Computed values

r²SCAN gives francium protactinium oxide (Fr$_4$Pa$_3$O$_{10}$) in #139 a reflectance (450 nm) of 12 %, a reflectance (550 nm) of 10 %, a reflectance (633 nm) of 9 % and a reflectance (650 nm) of 9 %. r2SCAN+rVV10 gives potassium cerium silver sulfide (KCeAgS$_3$) in #63 a gap slope with pressure of 33.7 meV/GPa, a calculated gap slope with log volume of -1.08 eV, a calculated least direct gap slope with log volume of -1.12 eV and a hydrostatic bulk modulus of 32.0 GPa. HSE gives Ca3Mg in P63/mmc (remark: doubtful: it includes the strain energy of another functional's geometry) a formation energy of 0.01 eV per atom. r2SCAN+rVV10 gives Cs3BaSr2Cl9 in P-3m1 an energy above hull of 68 meV/atom, a cohesive energy of 4.01 eV/atom and a density of 3.02 g/cm³.